Compound  Symmetry  Theory  PBEsol specific heat at constant pressure at 300 K [J/(mol K)]  lab value
Sr2PmAlO5  P4mm, tetragonal  PBEsol, quasi-harmonic to first order, at constant pressure  185.4  -
NaCl-type NdP  -  PBEsol, quasi-harmonic to first order, at constant pressure  47.2  -
Zr2HgN  P63/mmc  PBEsol, quasi-harmonic to first order, at constant pressure  89.2  -
SrGa2B2O7  Cmcm, orthorhombic  PBEsol, quasi-harmonic to first order, at constant pressure  200  -
Y2S3  C2/m, monoclinic  PBEsol, quasi-harmonic to first order, at constant pressure  116.0  -
α-BeO  -  PBEsol, quasi-harmonic to first order, at constant pressure  26.4  heat capacity 25.02 J/(mol K) (hexagonal)
Zn2Al  Cmmm, orthorhombic  PBEsol, quasi-harmonic to first order, at constant pressure  75.6  -
Nd2ThN3  Immm  PBEsol, quasi-harmonic to first order, at constant pressure, with the electrons' part, if any  135.0  -
PaPbSb  P4/nmm  PBEsol, quasi-harmonic to first order, at constant pressure  76.8  -
CsLiCl2  P4/nmm  PBEsol, quasi-harmonic to first order, at constant pressure, with the electrons' part, if any  102.4  -
Dy2NiAs2  R-3m, rhombohedral  PBEsol, quasi-harmonic to first order, at constant pressure, with the electrons' part, if any  121.5  -
CaZn  Pm-3m, cubic  PBEsol, quasi-harmonic to first order, at constant pressure, with the electrons' part, if any  50.6  -
Sc2BN  Cmcm, orthorhombic  PBEsol, quasi-harmonic to first order, at constant pressure  77.6  -
Pr2MgAu5Zn2  R-3m, rhombohedral  PBEsol, quasi-harmonic to first order, at constant pressure, with the electrons' part, if any  255  -
Nb4WSnC4  P-6m2  PBEsol, quasi-harmonic to first order, at constant pressure  195  -
YRhB4  Cmmm, orthorhombic  PBEsol, quasi-harmonic to first order, at constant pressure, with the electrons' part, if any  103.2  -
NaTi3N4  C2/m, monoclinic  PBEsol, quasi-harmonic to first order, at constant pressure  154.4  -
BaHgSbH  P3m1, trigonal  PBEsol, quasi-harmonic to first order, at constant pressure, with the electrons' part, if any  84.8  -
HfTiC2  R-3m, rhombohedral  PBEsol, quasi-harmonic to first order, at constant pressure  73.2  -
Re3C  P63/mmc, hexagonal  PBEsol, quasi-harmonic to first order, at constant pressure, with the electrons' part, if any  87.6  -
TaPdPt2  Pmmn, orthorhombic  PBEsol, quasi-harmonic to first order, at constant pressure, with the electrons' part, if any  98.8  -
LiCu3Zn2  P-3m1, trigonal  PBEsol, quasi-harmonic to first order, at constant pressure, with the electrons' part, if any  144.0  -
NaCl-type YbTe  -  PBEsol, quasi-harmonic to first order, at constant pressure, with the electrons' part, if any  51.0  -
Th2TiGeO8  I-4m2, tetragonal  PBEsol, quasi-harmonic to first order, at constant pressure  233  -
LiIr2Ge  Fm-3m, cubic  PBEsol, quasi-harmonic to first order, at constant pressure, with the electrons' part, if any  89.2  -
layered α-LiAlO2  -  PBEsol, quasi-harmonic to first order, at constant pressure, with the electrons' part, if any  70.8  heat capacity 67.83 J/(mol K) (α, 298.15 K)
Zr2BN  R-3m, rhombohedral  PBEsol, quasi-harmonic to first order, at constant pressure  77.6  -
LuFe2B6  Immm, orthorhombic  PBEsol, quasi-harmonic to first order, at constant pressure, with the electrons' part, if any  149.4  -
CrB-type TaB  -  PBEsol, quasi-harmonic to first order, at constant pressure  37.8  heat capacity 47.34 J/(mol K) (CrB type)
Ho2SbTe  P-6m2  PBEsol, quasi-harmonic to first order, at constant pressure, with the electrons' part, if any  99.6  -
SmCd2  P6/mmm, hexagonal  PBEsol, quasi-harmonic to first order, at constant pressure, with the electrons' part, if any  77.4  -
Y4Ni2C5  Pmm2  PBEsol, quasi-harmonic to first order, at constant pressure, with the electrons' part, if any  223  -